DFT-r2SCAN predicts that the Sn₂VNb₄ (0001) surface in R3̄m (13.1 Å film) has a surface energy of 2.6 J/m2.
DFT-r2SCAN gives KRb₂IF₆ in P1̄ a hole mass (at 6° from a) of 8.2 m_e and a hole mass (at 13° from b) of 27 m_e.
revPBE+D3 gives 1T-titanium diselenide a bulk modulus of 53 GPa.
DFT-r2SCAN predicts that Al₂AgZr in P4/mmm has a bulk modulus of 113 GPa.